Task: estimate the PBEsol+DMFT result for Mo3As (Pm-3n, #223).
Answer: electronic heat capacity coefficient γ 5.748 mJ/(mol K²)

Q: What does PBEsol+DMFT give for the (0001) surface of V3C2 (R-3c) (6.8 Å film)?
A: The electronic heat capacity coefficient γ is 29.535 mJ/(mol K²).

Q: What does PBEsol+DMFT give for InZnNi6 (P-6m2, #187)?
A: The electronic heat capacity coefficient γ is 77.872 mJ/(mol K²).

Q: What does PBEsol+DMFT give for GaFe2Ti (Fm-3m, #225)?
A: The electronic heat capacity coefficient γ is 23.280 mJ/(mol K²).

Q: What does PBEsol+DMFT give for VTiAs (P4/nmm, #129)?
A: The electronic heat capacity coefficient γ is 7.383 mJ/(mol K²).

Q: What does PBEsol+DMFT give for Nb2Fe7 (C2/m) (on the lattice of Hf2Fe7)?
A: The electronic heat capacity coefficient γ is 134.46 mJ/(mol K²).

Q: What does PBEsol+DMFT give for Nb2N (P42/mnm)?
A: The electronic heat capacity coefficient γ is 6.255 mJ/(mol K²).

Q: What does PBEsol+DMFT give for CuIr8 (I4/mmm, #139)?
A: The electronic heat capacity coefficient γ is 21.699 mJ/(mol K²).

Task: estimate the PBEsol+DMFT result for TiHf2C2 (C2/m, #12).
Answer: electronic heat capacity coefficient γ 4.720 mJ/(mol K²)

Q: What does PBEsol+DMFT give for TiW2Ta2 (I4mm, #107)?
A: The electronic heat capacity coefficient γ is 17.110 mJ/(mol K²).

Task: estimate the PBEsol+DMFT result for Mo2O3 (R-3c) (+2% uniaxial strain along [11-20]).
Answer: electronic heat capacity coefficient γ 1.195 mJ/(mol K²)

Task: estimate the PBEsol+DMFT result for the (001) surface of Co3Si (Cmcm) (5.5 Å film).
Answer: electronic heat capacity coefficient γ 78.84 mJ/(mol K²)

Q: What does PBEsol+DMFT give for NbTiSr2O6 (I4/m, #87) (+2% [110] uniaxial strain)?
A: The electronic heat capacity coefficient γ is 7.96 mJ/(mol K²).

Q: What does PBEsol+DMFT give for Fe5B2Si (I4/mcm, #140) (at p = 9 GPa)?
A: The electronic heat capacity coefficient γ is 58.504 mJ/(mol K²).

Q: What does PBEsol+DMFT give for the (11-20) surface plane of Ni2IrSb6 (P-31m, #162) (6.6 Å thick film)?
A: The electronic heat capacity coefficient γ is 14.661 mJ/(mol K²).

Task: estimate the PBEsol+DMFT result for CoTa (Pmma, #51) (at the lattice parameters of TaIr).
Answer: electronic heat capacity coefficient γ 7.824 mJ/(mol K²)

Q: What does PBEsol+DMFT give for Ti2Hf4Si3Ge (Amm2, #38)?
A: The electronic heat capacity coefficient γ is 22.07 mJ/(mol K²).

Task: estimate the PBEsol+DMFT result for NiSc2Mg2 (I4/mmm, #139).
Answer: electronic heat capacity coefficient γ 7.010 mJ/(mol K²)

Task: estimate the PBEsol+DMFT result for SnPd2Au2Sb (I4mm, #107).
Answer: electronic heat capacity coefficient γ 6.228 mJ/(mol K²)

Task: estimate the PBEsol+DMFT result for AlV3 (P4/mmm, #123).
Answer: electronic heat capacity coefficient γ 8.508 mJ/(mol K²)

Q: What does PBEsol+DMFT give for NiAg2Si (I4/mmm)?
A: The electronic heat capacity coefficient γ is 4.820 mJ/(mol K²).

Q: What does PBEsol+DMFT give for Ti3MoAl2 (P-3m1)?
A: The electronic heat capacity coefficient γ is 5.946 mJ/(mol K²).

Q: What does PBEsol+DMFT give for Al5Co (P-3m1, #164)?
A: The electronic heat capacity coefficient γ is 11.010 mJ/(mol K²).

Q: What does PBEsol+DMFT give for Ca2Ni6SnC (R-3m) (+2.4% biaxial strain in the (0001) plane, other dimensions held)?
A: The electronic heat capacity coefficient γ is 21.25 mJ/(mol K²).